B2PAs (Cm)
functional: PET-OMat-S (machine-learned potential)
unit cell volume: 308.7 Å³
number of atoms in the cell: 24

Au1 Na1 Te2 (C2/m)
functional: MACE-MPA-0 (machine-learned potential)
remark: doubtful: it relaxed to a cell whose proportions differ from the given one's by over 8%
conventional cell volume: 271.5 Å³
number of formula units Z: 2
volume per atom: 33.93 Å³

LiGaS2 (P-4m2)
functional: PBEsol
unit-cell volume (Z = 1): 79.39 Å³

Ru1 S1 Te1 (P2₁3)
functional: r²SCAN+rVV10
unit cell volume (Z = 4): 219.8 Å³
volume per atom: 18.32 Å³

Au2 Cr1 Pd1 (Fm3̄m)
functional: r²SCAN
cell volume V (Z = 4): 264.5 Å³
volume per atom: 16.53 Å³

As1 La8 P3 Sb4 (I4/mmm)
functional: HSE06
cell volume V: 1011 Å³
number of atoms in the cell: 32

F2 V1 (I4₁/amd)
functional: r²SCAN
volume of the unit cell (Z = 8): 363.8 Å³

O1 Te3 Zn4 (P4̄3m)
functional: r²SCAN
cell volume (Z = 1): 187.5 Å³

Mo5 N4 (Cmmm)
functional: r²SCAN
cell volume V (Z = 2): 209.7 Å³

Al3 As3 B5 Sb5 (P3m1)
functional: PET-OMAD-S (machine-learned potential)
unit cell volume: 315.0 Å³
number of atoms in the cell: 16

Mo3Fe3Sn2 (R-3m)
functional: MACE-MPA-0 (machine-learned potential)
unit cell volume (hexagonal axes): 357.6 Å³
number of atoms in the cell: 24

Ag1 Ga2 Pd2 (P3̄m1)
functional: PET-OMat-S (machine-learned potential)
unit-cell volume: 87.99 Å³
number of formula units Z: 1

ordered ZnSe₀.₂₅S₀.₇₅ (Cm)
functional: PBE
cell volume V (16 atoms): 335.0 Å³
volume per atom: 20.94 Å³

Ba2 Nb1 S6 Ti1 (P3̄m1)
functional: r²SCAN
cell volume V: 234.5 Å³
number of atoms in the cell: 10

Mg4MnSTe4 (I-4)
functional: PET-OMat-S (machine-learned potential)
volume of the conventional unit cell: 626.1 Å³
number of atoms in the cell: 20
volume per atom: 31.31 Å³

Si1 Ta1 (Pnma)
functional: r²SCAN
unit cell volume (8 atoms): 121.1 Å³